r²SCAN gives orthorhombic potassium copper rhodium fluoride KCuRhF6 [Imma] an effective mass of holes in the c direction of 3.9 m₀, a hole eff. mass (b direction) of 5.8 m₀ and a mh* along a of 8.0 m₀.
HSE03 predicts that tetragonal Ni-Co compound NiCo4 [I4/m] has a calculated bandgap of 0.00 eV.
r²SCAN+rVV10 gives rhombohedral MoTeSe [R3m] (T = 600 K) a frequency ω at which the normalized cumulative κL reaches 50% of 58 cm-1 and a frequency ω at which the normalized cumulative κL reaches 90% of 107 cm-1.
r²SCAN gives Ti3GaN [P4/mbm] a magnitude of e²qQ/h at the N site of 0.947 MHz and a frequency of the uppermost N NQR line of 0.710 MHz.
PBEsol predicts that the tetragonal sodium tin selenide Na4SnSe4 (001) surface [P-421c] (10.9 Å thin film) has an E_vac − E_VBM of 5.64 eV.
r²SCAN predicts that monoclinic holmium iridium fluoride HoIrF7 [P21] has a local magnetic moment on Ir excluding 4f moments of 0.50 μB.
HSE06 gives P on Si's site next to Y on Hf's site in HfSiO4 [I41/amd] a spin magnetic moment in the +1 charge state of 1 μB, a spin magnetic moment in the 0 charge state of 0 μB and a spin magnetic moment in the -2 charge state of 0 μB.
r²SCAN gives cubic magnesium hafnium sulfide Mg6HfS8 [Fm-3m] a splitting of the top two valence bands of 0.00 eV.
HSE06 predicts that Si on the Al site in tetragonal copper gallium aluminum selenide Cu2GaAlSe4 [I-42m] has a (+1/0) charge transition level above the VBM of 1.35 eV and a (+1/0) charge transition level below the CBM of 0.02 eV.
HSE06 gives rhombohedral Mg2FeAsO6 [R3] a calculated min. direct gap of 3.78 eV.
r²SCAN+U gives orthorhombic strontium lanthanum titanium oxide Sr3LaTi4O12 [Amm2] a logarithmic derivative of the magnetic moment with respect to volume of 0.66 and an incompressibility K of 188 GPa.
r²SCAN predicts that CaInSn [P21/c] has a V/N of 29.1 A^3/atom.